First-principles data

Task: estimate the r²SCAN result for LiSbP4O12 (C2/c).
Answer: P–O nearest-neighbor distance 1.48 Å, Li–O nearest-neighbor distance 1.88 Å and Sb–O nearest-neighbor distance 2.19 Å

Q: What does r²SCAN+rVV10 give for CoLa6Cl11 (P42/n)?
A: The La–Co nearest-neighbor distance is 2.41 Å and the La–Cl nearest-neighbor distance is 2.78 Å.

Q: What does r²SCAN give for Au3Rh2Ca8 (Cmmm)?
A: The Ca–Rh nearest-neighbor distance is 2.97 Å and the Ca–Au nearest-neighbor distance is 3.09 Å.

Q: What does r²SCAN+rVV10 give for Ag2Fr2SeS (P21/m)?
A: The Ag–S nearest-neighbor distance is 2.36 Å, the Ag–Se nearest-neighbor distance is 2.47 Å, the Fr–S nearest-neighbor distance is 3.52 Å and the Fr–Se nearest-neighbor distance is 3.59 Å.